DFT results

compound	space group	theory	ΔE_f [eV/atom]
NaGdTi₂O₆	Pmn2₁	r2SCAN+U	-3.30